Within r²SCAN, tetragonal Pd3Ga (I4/mcm, #140) is found to have an elastic constant C11 of 257 GPa, an elastic constant C12 of 107 GPa, an elastic constant C13 of 140 GPa, an elastic constant C33 of 237 GPa, an elastic constant C44 of 48.2 GPa and an elastic constant C66 of 17.9 GPa.
monoclinic AgCu2TeSe (P21/m, #11) was studied in r²SCAN, where its ε_2 at 0.5 eV excluding the intraband (Drude) term equals 28, its ε_2 at 0.75 eV excluding the intraband (Drude) term equals 13, its ε_2 at 1 eV excluding the intraband (Drude) term equals 6.0, its ε_2 at 1.25 eV excluding the intraband (Drude) term equals 4.9, its ε_2 at 1.5 eV excluding the intraband (Drude) term equals 4.6 and its ε_2 at 2 eV excluding the intraband (Drude) term equals 1.0.
PtN2 (Pa-3) was studied in r²SCAN, where its heat of formation equals 0.35 eV/atom.
Pd9CuSn2 (P4/mmm) was studied in r²SCAN, where its DOS at E_F equals 0.81 per eV per atom.
Within r²SCAN, orthorhombic HfGa2Al8 (Immm, #71) is found to have a heat of formation of -0.10 eV/atom.
trigonal Cr2SiMoC4 (P3m1, #156) (on the lattice of Ti2SiMoC4) was studied in r²SCAN, where its minimum optical phonon frequency ω_min at the Γ point (imaginary modes negative) equals 89.29 cm^-1.
Within HSE, monoclinic Bi5Ga2O12 (C2/m, #12) is found to have a calculated energy gap of 0.00 eV.
Ba2Rh3AgSn4 (P-4m2) was studied in r²SCAN, where its DOS at E_F equals 0.64 per eV per atom.
Within RPA+ on HSE06's orbitals, diffusion of interstitial B in β-gallium oxide (q=+3) (remark: this method missed its lab check) is found to have a diffusion barrier along [0 1 0] of 1.19 eV.
Electrons in delafossite AgInO2 (R-3m) was studied in HSE06 with spin–orbit coupling, where its Seebeck coefficient at 600 K and a carrier concentration of 1e+18 cm⁻³ equals -442 μV K⁻¹, its Seebeck coefficient at 600 K and a carrier concentration of 1e+19 cm⁻³ equals -249 μV K⁻¹ and its Seebeck coefficient at 600 K and a carrier concentration of 1e+20 cm⁻³ equals -90 μV K⁻¹.
Within r²SCAN with spin–orbit coupling, holes in BaAg2GeSe3S (P1) (remark: The undoped crystal's own electrons and holes change the coefficient by 10 μV/K or more up to 10¹⁹ per cm³ at 900 K, and the second set's often at heavier doping and lower temperature too. Those values hang on the gap, and on giving electrons and holes the same relaxation time. r2SCAN usually makes a gap too narrow. HSE06 gives these bands a gap of 1.13 eV) is found to have a maximum PF/τ at 300 K of 2.7 ×10¹⁰ W/(m K² s), a maximum PF/τ at 600 K of 7.5 ×10¹⁰ W/(m K² s) and a maximum PF/τ at 900 K of 13 ×10¹⁰ W/(m K² s).
monoclinic BaCa4Te5 (C2/m, #12) (-3% biaxial strain in the (001) plane) was studied in GGA-PBEsol, where its first-shell Ba bond distance (max.) equals 3.357 Å and its strain along the (001) plane normal equals 2.141 %.